formula	space group	case	functional	ε_⊥ (normal to the (110) plane) [%]
tetragonal Ga₂AlN₃	I4̄m2, No. 119	(110)-plane biaxial strain: -1.5%	r²SCAN	1.562